First-principles data

## Fe5Al2Si in I4/mmm
r2SCAN meta-GGA results
energy above hull: 85 meV/atom
cohesive energy: 4.56 eV/atom
states at Fermi level: 0.50 per eV per atom
unenhanced Sommerfeld coefficient: 9.44 mJ/(mol K²)
density: 6.32 g/cm³

## Pd$_{2}$AsTe in No. 187, element: Te
r2SCAN, harmonic, at constant volume results
harmonic heat capacity at 298 K by r2SCAN: 97.2 J/(mol K)

## Sm4Mg7Ge6 in C2/m
r2SCAN meta-GGA results
energy above hull: 2 meV/atom
states at Fermi level: 0.41 per eV per atom
unenhanced Sommerfeld coefficient: 16.3 mJ/(mol K²)
density: 5.28 g/cm³

## AgZnInSe$_{3}$ in No. 8
r2SCAN+rVV10 results
vibrational entropy (50 K): 49.8 J/(mol K)
vibrational entropy (100 K): 108.6 J/(mol K)
vibrational entropy (200 K): 195.0 J/(mol K)
vibrational entropy (298 K): 250.8 J/(mol K)
vibrational entropy (600 K): 353.4 J/(mol K)
vibrational entropy (1000 K): 429.0 J/(mol K)